With r2SCAN with spin–orbit coupling, we obtain for n-type carriers in KLi3PbO4 (No. 2) a Seebeck coefficient α for a doping density of 1e+18/cm³ at 300 K of -411 uV/K, a Seebeck coefficient α for a doping density of 1e+19/cm³ at 300 K of -220 uV/K and a Seebeck coefficient α for a doping density of 1e+20/cm³ at 300 K of -74 uV/K.

With r2SCAN with spin–orbit coupling, we obtain for positive charge carriers (holes) in Nb3TeCl7 (No. 164) (remark: The undoped crystal's own electrons and holes change the coefficient by 10 μV/K or more up to 10¹⁸ per cm³ at 600 K and up to 10²⁰ at 900 K, and the second set's often at heavier doping and lower temperature too. Those values, of which some even have their sign reversed, hang on the gap, and on giving electrons and holes the same relaxation time. r2SCAN usually makes a gap too narrow. HSE06 gives these bands a gap of 1.57 eV; The holes are so heavy that they may hop rather than move in bands, which the calculation assumes) a Seebeck coefficient α for a doping density of 1e+18/cm³ at 300 K of 679 uV/K, a Seebeck coefficient α for a doping density of 1e+19/cm³ at 300 K of 480 uV/K, a Seebeck coefficient α for a doping density of 1e+20/cm³ at 300 K of 283 uV/K and a Seebeck coefficient α for a doping density of 1e+21/cm³ at 300 K of 92 uV/K.

Calculations on positive charge carriers (holes) in tin monoxide (No. 29) with HSE06 with spin–orbit coupling yield a Seebeck coefficient α for a doping density of 1e+18/cm³ at 300 K of 527 uV/K, a Seebeck coefficient α for a doping density of 1e+19/cm³ at 300 K of 332 uV/K, a Seebeck coefficient α for a doping density of 1e+20/cm³ at 300 K of 154 uV/K and a Seebeck coefficient α for a doping density of 1e+21/cm³ at 300 K of 39 uV/K.

Calculations on positive charge carriers (holes) in Ga4Sb3As (No. 121) with HSE06 with spin–orbit coupling yield a Seebeck coefficient α for a doping density of 1e+18/cm³ at 300 K of 397 uV/K, a Seebeck coefficient α for a doping density of 1e+19/cm³ at 300 K of 208 uV/K and a Seebeck coefficient α for a doping density of 1e+20/cm³ at 300 K of 73 uV/K.

With r2SCAN with spin–orbit coupling, we obtain for n-type carriers in C16H6O8Pb2 (No. 12) a Seebeck coefficient α for a doping density of 1e+18/cm³ at 300 K of -554 uV/K, a Seebeck coefficient α for a doping density of 1e+19/cm³ at 300 K of -356 uV/K, a Seebeck coefficient α for a doping density of 1e+20/cm³ at 300 K of -163 uV/K and a Seebeck coefficient α for a doping density of 1e+21/cm³ at 300 K of -51 uV/K.

Calculations on positive charge carriers (holes) in BaCa6V4O17 (No. 166) with r2SCAN with spin–orbit coupling (remark: The holes are so heavy that they may hop rather than move in bands, which the calculation assumes) yield a Seebeck coefficient α for a doping density of 1e+18/cm³ at 300 K of 767 uV/K, a Seebeck coefficient α for a doping density of 1e+19/cm³ at 300 K of 568 uV/K, a Seebeck coefficient α for a doping density of 1e+20/cm³ at 300 K of 369 uV/K and a Seebeck coefficient α for a doping density of 1e+21/cm³ at 300 K of 164 uV/K.

With HSE06 with spin–orbit coupling, we obtain for positive charge carriers (holes) in SiSeS (No. 14) a Seebeck coefficient α for a doping density of 1e+18/cm³ at 300 K of 744 uV/K, a Seebeck coefficient α for a doping density of 1e+19/cm³ at 300 K of 546 uV/K, a Seebeck coefficient α for a doping density of 1e+20/cm³ at 300 K of 348 uV/K and a Seebeck coefficient α for a doping density of 1e+21/cm³ at 300 K of 155 uV/K.

Calculations on n-type carriers in K3CaHP2O8 (No. 12) with HSE06 with spin–orbit coupling yield a Seebeck coefficient α for a doping density of 1e+18/cm³ at 300 K of -407 uV/K, a Seebeck coefficient α for a doping density of 1e+19/cm³ at 300 K of -216 uV/K and a Seebeck coefficient α for a doping density of 1e+20/cm³ at 300 K of -70 uV/K.

Calculations on n-type carriers in silver hexafluorosilicate (No. 12) with r2SCAN with spin–orbit coupling yield a Seebeck coefficient α for a doping density of 1e+18/cm³ at 300 K of -419 uV/K, a Seebeck coefficient α for a doping density of 1e+19/cm³ at 300 K of -227 uV/K and a Seebeck coefficient α for a doping density of 1e+20/cm³ at 300 K of -76 uV/K.

Calculations on holes in Sr4Al6O12Te (I-43m) with HSE06 with spin–orbit coupling (remark: The holes are so heavy that they may hop rather than move in bands, which the calculation assumes) yield a Seebeck coefficient α for a doping density of 1e+18/cm³ at 300 K of 762 uV/K, a Seebeck coefficient α for a doping density of 1e+19/cm³ at 300 K of 563 uV/K, a Seebeck coefficient α for a doping density of 1e+20/cm³ at 300 K of 364 uV/K and a Seebeck coefficient α for a doping density of 1e+21/cm³ at 300 K of 161 uV/K.

Calculations on n-type carriers in CaSnN2 (No. 166) with r2SCAN with spin–orbit coupling yield a Seebeck coefficient α for a doping density of 1e+18/cm³ at 300 K of -290 uV/K, a Seebeck coefficient α for a doping density of 1e+19/cm³ at 300 K of -118 uV/K and a Seebeck coefficient α for a doping density of 1e+20/cm³ at 300 K of -31 uV/K.

Calculations on holes in C4H5LiO2 (C2/c) with r2SCAN with spin–orbit coupling yield a Seebeck coefficient α for a doping density of 1e+18/cm³ at 300 K of 618 uV/K, a Seebeck coefficient α for a doping density of 1e+19/cm³ at 300 K of 420 uV/K and a Seebeck coefficient α for a doping density of 1e+20/cm³ at 300 K of 228 uV/K.

Calculations on n-type carriers in Sr2Ca2Bi2Se (No. 139) with HSE06 with spin–orbit coupling yield a Seebeck coefficient α for a doping density of 1e+18/cm³ at 300 K of -162 uV/K and a Seebeck coefficient α for a doping density of 1e+20/cm³ at 300 K of -43 uV/K.

With HSE06 with spin–orbit coupling, we obtain for electrons in NbRhGe (F-43m) a Seebeck coefficient α for a doping density of 1e+18/cm³ at 300 K of -429 uV/K, a Seebeck coefficient α for a doping density of 1e+19/cm³ at 300 K of -237 uV/K, a Seebeck coefficient α for a doping density of 1e+20/cm³ at 300 K of -84 uV/K and a Seebeck coefficient α for a doping density of 1e+21/cm³ at 300 K of -23 uV/K.

Calculations on n-type carriers in CsBaPS4 (No. 62) with r2SCAN with spin–orbit coupling yield a Seebeck coefficient α for a doping density of 1e+18/cm³ at 300 K of -443 uV/K, a Seebeck coefficient α for a doping density of 1e+19/cm³ at 300 K of -250 uV/K, a Seebeck coefficient α for a doping density of 1e+20/cm³ at 300 K of -94 uV/K and a Seebeck coefficient α for a doping density of 1e+21/cm³ at 300 K of -22 uV/K.

With r2SCAN with spin–orbit coupling, we obtain for n-type carriers in gallium monoxide (No. 92) a Seebeck coefficient α for a doping density of 1e+18/cm³ at 300 K of -596 uV/K, a Seebeck coefficient α for a doping density of 1e+19/cm³ at 300 K of -399 uV/K, a Seebeck coefficient α for a doping density of 1e+20/cm³ at 300 K of -213 uV/K and a Seebeck coefficient α for a doping density of 1e+21/cm³ at 300 K of -80 uV/K.

With HSE06 with spin–orbit coupling, we obtain for positive charge carriers (holes) in MgBeSe2 (No. 122) a Seebeck coefficient α for a doping density of 1e+18/cm³ at 300 K of 519 uV/K, a Seebeck coefficient α for a doping density of 1e+19/cm³ at 300 K of 327 uV/K, a Seebeck coefficient α for a doping density of 1e+20/cm³ at 300 K of 161 uV/K and a Seebeck coefficient α for a doping density of 1e+21/cm³ at 300 K of 55 uV/K.

Calculations on positive charge carriers (holes) in stannous sulfate (No. 62) with r2SCAN with spin–orbit coupling yield a Seebeck coefficient α for a doping density of 1e+18/cm³ at 300 K of 638 uV/K, a Seebeck coefficient α for a doping density of 1e+19/cm³ at 300 K of 440 uV/K, a Seebeck coefficient α for a doping density of 1e+20/cm³ at 300 K of 246 uV/K and a Seebeck coefficient α for a doping density of 1e+21/cm³ at 300 K of 85 uV/K.

Calculations on electrons in Bi2WO6 (P42/mnm) with r2SCAN with spin–orbit coupling yield a Seebeck coefficient α for a doping density of 1e+18/cm³ at 300 K of -485 uV/K, a Seebeck coefficient α for a doping density of 1e+19/cm³ at 300 K of -290 uV/K, a Seebeck coefficient α for a doping density of 1e+20/cm³ at 300 K of -118 uV/K and a Seebeck coefficient α for a doping density of 1e+21/cm³ at 300 K of -34 uV/K.

With r2SCAN with spin–orbit coupling, we obtain for electrons in YGaO3 (C2/c) a Seebeck coefficient α for a doping density of 1e+18/cm³ at 300 K of -384 uV/K, a Seebeck coefficient α for a doping density of 1e+19/cm³ at 300 K of -195 uV/K and a Seebeck coefficient α for a doping density of 1e+20/cm³ at 300 K of -60 uV/K.

Calculations on n-type carriers in LaRhC2 (No. 76) with HSE06 with spin–orbit coupling yield a Seebeck coefficient α for a doping density of 1e+18/cm³ at 300 K of -82 uV/K, a Seebeck coefficient α for a doping density of 1e+19/cm³ at 300 K of -329 uV/K, a Seebeck coefficient α for a doping density of 1e+20/cm³ at 300 K of -168 uV/K and a Seebeck coefficient α for a doping density of 1e+21/cm³ at 300 K of -52 uV/K.

With r2SCAN with spin–orbit coupling, we obtain for holes in GeSi7 (P-43m) (remark: The undoped crystal's own electrons and holes change the coefficient by 10 μV/K or more up to 10¹⁸ per cm³ at 600 K and up to 10¹⁹ at 900 K, and the second set's often at heavier doping and lower temperature too. Those values hang on the gap, and on giving electrons and holes the same relaxation time. r2SCAN usually makes a gap too narrow. HSE06 gives these bands a gap of 0.94 eV) a Seebeck coefficient α for a doping density of 1e+18/cm³ at 300 K of 487 uV/K, a Seebeck coefficient α for a doping density of 1e+19/cm³ at 300 K of 295 uV/K, a Seebeck coefficient α for a doping density of 1e+20/cm³ at 300 K of 133 uV/K and a Seebeck coefficient α for a doping density of 1e+21/cm³ at 300 K of 34 uV/K.

With r2SCAN with spin–orbit coupling, we obtain for n-type carriers in PtCr2O8 (No. 12) (remark: The undoped crystal's own electrons and holes change the coefficient by 10 μV/K or more up to 10¹⁹ per cm³ at 900 K, and the second set's often at heavier doping and lower temperature too. Those values hang on the gap, and on giving electrons and holes the same relaxation time. r2SCAN usually makes a gap too narrow. HSE06 gives these bands a gap of 2.12 eV) a Seebeck coefficient α for a doping density of 1e+18/cm³ at 300 K of -602 uV/K, a Seebeck coefficient α for a doping density of 1e+19/cm³ at 300 K of -405 uV/K, a Seebeck coefficient α for a doping density of 1e+20/cm³ at 300 K of -216 uV/K and a Seebeck coefficient α for a doping density of 1e+21/cm³ at 300 K of -78 uV/K.

Calculations on holes in AgMg2InSe4 (Cm) with HSE06 with spin–orbit coupling yield a Seebeck coefficient α for a doping density of 1e+18/cm³ at 300 K of 573 uV/K, a Seebeck coefficient α for a doping density of 1e+19/cm³ at 300 K of 375 uV/K, a Seebeck coefficient α for a doping density of 1e+20/cm³ at 300 K of 182 uV/K and a Seebeck coefficient α for a doping density of 1e+21/cm³ at 300 K of 39 uV/K.

With r2SCAN with spin–orbit coupling, we obtain for positive charge carriers (holes) in skutterudite rhodium triarsenide (remark: The undoped crystal's own electrons and holes change the coefficient by 10 μV/K or more up to 10¹⁸ per cm³ at 300 K, up to 10¹⁹ at 600 K and up to 10¹⁹ at 900 K, and the second set's often at heavier doping and lower temperature too. Those values hang on the gap, and on giving electrons and holes the same relaxation time. r2SCAN can close a real gap. HSE06 gives these bands a gap of 0.04 eV) a Seebeck coefficient α for a doping density of 1e+18/cm³ at 300 K of 43 uV/K, a Seebeck coefficient α for a doping density of 1e+19/cm³ at 300 K of 69 uV/K and a Seebeck coefficient α for a doping density of 1e+20/cm³ at 300 K of 27 uV/K.

With r2SCAN with spin–orbit coupling, we obtain for electrons in IrPTe (P213) (remark: The undoped crystal's own electrons and holes change the coefficient by 10 μV/K or more up to 10¹⁸ per cm³ at 900 K, and the second set's often at heavier doping and lower temperature too. Those values hang on the gap, and on giving electrons and holes the same relaxation time. r2SCAN usually makes a gap too narrow. HSE06 gives these bands a gap of 1.45 eV) a Seebeck coefficient α for a doping density of 1e+18/cm³ at 300 K of -442 uV/K, a Seebeck coefficient α for a doping density of 1e+19/cm³ at 300 K of -249 uV/K, a Seebeck coefficient α for a doping density of 1e+20/cm³ at 300 K of -91 uV/K and a Seebeck coefficient α for a doping density of 1e+21/cm³ at 300 K of -30 uV/K.

With r2SCAN with spin–orbit coupling, we obtain for positive charge carriers (holes) in indium(III) sulfide (No. 109) a Seebeck coefficient α for a doping density of 1e+18/cm³ at 300 K of 625 uV/K, a Seebeck coefficient α for a doping density of 1e+19/cm³ at 300 K of 428 uV/K, a Seebeck coefficient α for a doping density of 1e+20/cm³ at 300 K of 241 uV/K and a Seebeck coefficient α for a doping density of 1e+21/cm³ at 300 K of 87 uV/K.

Calculations on electrons in Sr2VN3 (C2/c) with r2SCAN with spin–orbit coupling yield a Seebeck coefficient α for a doping density of 1e+18/cm³ at 300 K of -522 uV/K, a Seebeck coefficient α for a doping density of 1e+19/cm³ at 300 K of -326 uV/K, a Seebeck coefficient α for a doping density of 1e+20/cm³ at 300 K of -148 uV/K and a Seebeck coefficient α for a doping density of 1e+21/cm³ at 300 K of -43 uV/K.

Calculations on holes in Na6WP4 (P63mc) with r2SCAN with spin–orbit coupling (remark: The undoped crystal's own electrons and holes change the coefficient by 10 μV/K or more up to 10¹⁸ per cm³ at 900 K, and the second set's often at heavier doping and lower temperature too. Those values hang on the gap, and on giving electrons and holes the same relaxation time. r2SCAN usually makes a gap too narrow. HSE06 gives these bands a gap of 1.80 eV) yield a Seebeck coefficient α for a doping density of 1e+18/cm³ at 300 K of 705 uV/K, a Seebeck coefficient α for a doping density of 1e+19/cm³ at 300 K of 507 uV/K, a Seebeck coefficient α for a doping density of 1e+20/cm³ at 300 K of 309 uV/K and a Seebeck coefficient α for a doping density of 1e+21/cm³ at 300 K of 115 uV/K.

Calculations on positive charge carriers (holes) in SrSb2F12 (No. 2) with HSE06 with spin–orbit coupling (remark: The holes are so heavy that they may hop rather than move in bands, which the calculation assumes) yield a Seebeck coefficient α for a doping density of 1e+18/cm³ at 300 K of 782 uV/K, a Seebeck coefficient α for a doping density of 1e+19/cm³ at 300 K of 583 uV/K, a Seebeck coefficient α for a doping density of 1e+20/cm³ at 300 K of 386 uV/K and a Seebeck coefficient α for a doping density of 1e+21/cm³ at 300 K of 192 uV/K.

With r2SCAN with spin–orbit coupling, we obtain for holes in Ge7Si9 (P1) (remark: The undoped crystal's own electrons and holes change the coefficient by 10 μV/K or more up to 10¹⁹ per cm³ at 900 K, and the second set's often at heavier doping and lower temperature too. Those values hang on the gap, and on giving electrons and holes the same relaxation time. r2SCAN usually makes a gap too narrow. HSE06 gives these bands a gap of 1.00 eV) a Seebeck coefficient α for a doping density of 1e+18/cm³ at 300 K of 442 uV/K, a Seebeck coefficient α for a doping density of 1e+19/cm³ at 300 K of 256 uV/K, a Seebeck coefficient α for a doping density of 1e+20/cm³ at 300 K of 112 uV/K and a Seebeck coefficient α for a doping density of 1e+21/cm³ at 300 K of 30 uV/K.

With r2SCAN with spin–orbit coupling, we obtain for n-type carriers in HgBeTe2 (No. 8) (remark: The undoped crystal's own electrons and holes change the coefficient by 10 μV/K or more up to 10¹⁸ per cm³ at 900 K, and the second set's often at heavier doping and lower temperature too. Those values hang on the gap, and on giving electrons and holes the same relaxation time. r2SCAN usually makes a gap too narrow. HSE06 gives these bands a gap of 1.37 eV) a Seebeck coefficient α for a doping density of 1e+18/cm³ at 300 K of -464 uV/K, a Seebeck coefficient α for a doping density of 1e+19/cm³ at 300 K of -286 uV/K, a Seebeck coefficient α for a doping density of 1e+20/cm³ at 300 K of -136 uV/K and a Seebeck coefficient α for a doping density of 1e+21/cm³ at 300 K of -38 uV/K.